Simulation summary

DFT (r2SCAN) predicts that Y5Ag2Ga2 (Cmce, No. 64) has a resistivity–mean free path product along the worst axis of 49.0 ×10⁻¹⁶ Ω m². DFT (r2SCAN) predicts that Ca3Hf2TiAs6 (C2/m, No. 12) has a resistivity–mean free path product along the worst axis of 74.4 ×10⁻¹⁶ Ω m². DFT (r2SCAN) gives SrRh12B6 (R-3m, No. 166) a resistivity–mean free path product along the worst axis of 14.7 ×10⁻¹⁶ Ω m². DFT (r2SCAN) predicts that MoPd2Au (P4/mmm, No. 123) has a resistivity–mean free path product along the worst axis of 14.0 ×10⁻¹⁶ Ω m². DFT (r2SCAN) predicts that RhZn2Al (I4/mmm, No. 139) has a resistivity–mean free path product along the worst axis of 19.8 ×10⁻¹⁶ Ω m². r²SCAN+rVV10 gives TlCa3I8 (R-3m, No. 166) a resistivity–mean free path product along the worst axis of 146 ×10⁻¹⁶ Ω m². r²SCAN+rVV10 predicts that Sn3Te3Se (P2_1/m, No. 11) has a resistivity–mean free path product along the worst axis of 40.2 ×10⁻¹⁶ Ω m². DFT (r2SCAN) gives ScCu8 (I4/mmm, No. 139) a resistivity–mean free path product along the worst axis of 13.7 ×10⁻¹⁶ Ω m². r²SCAN+rVV10 gives La6RuSb2 (P-62m, No. 189) a resistivity–mean free path product along the worst axis of 44.4 ×10⁻¹⁶ Ω m² and a degree of spin polarization of the current of 5 %. DFT (r2SCAN) predicts that ZrPd5 (C2/m, No. 12) has a resistivity–mean free path product along the worst axis of 22.2 ×10⁻¹⁶ Ω m². DFT (r2SCAN) predicts that La2Au5Al5 (Pmmm, No. 47) has a resistivity–mean free path product along the worst axis of 17.7 ×10⁻¹⁶ Ω m². DFT (r2SCAN) predicts that Sr3Cu3Zn (Cmcm, No. 63) has a resistivity–mean free path product along the worst axis of 58.2 ×10⁻¹⁶ Ω m². DFT (r2SCAN) predicts that Y2Ni4GeP3 (P-4m2) has a resistivity–mean free path product along the worst axis of 25.4 ×10⁻¹⁶ Ω m². DFT (r2SCAN) predicts that W3Ru3Ir2 (Pmmm, No. 47) has a resistivity–mean free path product along the worst axis of 11.7 ×10⁻¹⁶ Ω m². DFT (r2SCAN) gives Co4AsP3 (Pm, No. 6) a resistivity–mean free path product along the worst axis of 22.2 ×10⁻¹⁶ Ω m² and a degree of spin polarization of the current of 19 %. DFT (r2SCAN) gives LaPtSiN (P4/nmm, No. 129) a resistivity–mean free path product along the worst axis of 21.2 ×10⁻¹⁶ Ω m². DFT (r2SCAN) gives Sc4Zr2N3S3 (C2/c, No. 15) a resistivity–mean free path product along the worst axis of 123 ×10⁻¹⁶ Ω m². DFT (r2SCAN) gives Ni14ZnSn (P4/mmm, No. 123) a resistivity–mean free path product along the worst axis of 12.2 ×10⁻¹⁶ Ω m² and a degree of spin polarization of the current of 55 %. DFT (r2SCAN) gives Pd2CuZn3 (P-3m1, No. 164) a resistivity–mean free path product along the worst axis of 11.1 ×10⁻¹⁶ Ω m². DFT (r2SCAN) gives Zr8C3N3S2 (P-3m1, No. 164) a resistivity–mean free path product along the worst axis of 42.0 ×10⁻¹⁶ Ω m². DFT (r2SCAN) predicts that SrLaPd4In2 (P-6m2, No. 187) has a resistivity–mean free path product along the worst axis of 29.4 ×10⁻¹⁶ Ω m². DFT (r2SCAN) predicts that Ni3Te4 (C2/m) has a resistivity–mean free path product along the worst axis of 18.1 ×10⁻¹⁶ Ω m². DFT (r2SCAN) gives La2Ir4InGa3 (P-4m2) a resistivity–mean free path product along the worst axis of 26.9 ×10⁻¹⁶ Ω m². DFT (r2SCAN) gives Ti3WIr2 (Cmmm, No. 65) a resistivity–mean free path product along the worst axis of 30.3 ×10⁻¹⁶ Ω m². r²SCAN+rVV10 predicts that La2AsSe (R-3m) has a resistivity–mean free path product along the worst axis of 21.0 ×10⁻¹⁶ Ω m². DFT (r2SCAN) predicts that ScHfIn (I4mm, No. 107) has a resistivity–mean free path product along the worst axis of 38.9 ×10⁻¹⁶ Ω m². DFT (r2SCAN) predicts that AmNi2GeP (I4mm) has a resistivity–mean free path product along the worst axis of 21.3 ×10⁻¹⁶ Ω m². DFT (r2SCAN) predicts that Ti2Ir5AlB2 (P4/mbm) has a resistivity–mean free path product along the worst axis of 170 ×10⁻¹⁶ Ω m². r²SCAN+rVV10 predicts that Sc4BiSb2Te (P2/m) has a resistivity–mean free path product along the worst axis of 27.0 ×10⁻¹⁶ Ω m². DFT (r2SCAN) predicts that V2WCr (P4/mmm, No. 123) has a resistivity–mean free path product along the worst axis of 15.2 ×10⁻¹⁶ Ω m². DFT (r2SCAN) gives CaSc2Ni3 (P4/mmm, No. 123) a resistivity–mean free path product along the worst axis of 10.9 ×10⁻¹⁶ Ω m². DFT (r2SCAN) predicts that Ba2Pd3PtGa4 (P-4m2) has a resistivity–mean free path product along the worst axis of 39.3 ×10⁻¹⁶ Ω m².